First-principles data

r²SCAN+U shifted to the HSE06 gap run on Sr₂Fe₂O₅ (strontium iron oxide) [Fmmm, orthorhombic] finished: long-wavelength refractive index = 2.03, ε∞ = 4.10, real refractive index (589 nm) = 2.10, birefringence in the long-wavelength limit = 0.088, birefringence at 589 nm = 0.102, νd = 17
r²SCAN shifted to the HSE06 gap+SOC run on SrPb2SnCl8 [Pmmm] finished: long-wavelength refractive index = 2.06, ε∞ = 4.22, real refractive index (589 nm) = 2.13, birefringence in the long-wavelength limit = 0.005, birefringence at 589 nm = 0.006, νd = 19
r²SCAN+U shifted to the HSE06 gap run on Tl₃CdNi₂F₉ (thallium cadmium nickel fluoride) [P3̄m1, trigonal] finished: long-wavelength refractive index = 1.82, ε∞ = 3.30, real refractive index (589 nm) = 1.85, birefringence in the long-wavelength limit = 0.001, birefringence at 589 nm = 0.001, νd = 33
r²SCAN shifted to the HSE06 gap run on MgInF₃ (magnesium indium fluoride) [Pm3̄m, cubic] finished: long-wavelength refractive index = 1.88, ε∞ = 3.53, real refractive index (589 nm) = 1.95, νd = 16, direct absorption onset at α = 1 μm⁻¹ = 4.07 eV, calculated optical absorption onset relative to Eg = 0.37 eV
r²SCAN shifted to the HSE06 gap run on NaTlCa₂F₈ (sodium thallium calcium fluoride) [Pmmm, orthorhombic] finished: long-wavelength refractive index = 1.53, ε∞ = 2.33, real refractive index (589 nm) = 1.54, birefringence in the long-wavelength limit = 0.033, birefringence at 589 nm = 0.035, νd = 51
r²SCAN shifted to the HSE06 gap run on PbAuO2 [P-1] finished: long-wavelength refractive index = 2.59, ε∞ = 6.69, real refractive index (589 nm) = 2.87, birefringence in the long-wavelength limit = 0.337, birefringence at 589 nm = 0.493, direct absorption onset at α = 1 μm⁻¹ = 2.15 eV
r²SCAN+rVV10 shifted to the HSE06 gap run on CdGeNa₂Se₄ [C2, monoclinic] finished: long-wavelength refractive index = 2.37, ε∞ = 5.61, real refractive index (589 nm) = 2.56, birefringence in the long-wavelength limit = 0.198, birefringence at 589 nm = 0.206, direct absorption onset at α = 1 μm⁻¹ = 2.58 eV
r²SCAN+rVV10 shifted to the HSE06 gap run on Tl2ICl [R3m] finished: long-wavelength refractive index = 2.27, ε∞ = 5.14, real refractive index (589 nm) = 2.42, birefringence in the long-wavelength limit = 0.115, birefringence at 589 nm = 0.151, νd = 11